DFT results

When LaCuOS in P4/nmm is calculated with DFT-r2SCAN, the volume of the conventional unit cell (8 atoms) is 135.2 Å³.
When Sn3Se4S2 in Cm is calculated with r²SCAN+D3(BJ), the cell volume is 906.9 Å³, the number of atoms in the cell is 36 and the volume per atom is 25.19 Å³.